Simulation summary

Sc₃VH₈ (Pm3̄m) by r2SCAN meta-GGA -> total magnetic moment per formula unit 0.00 μB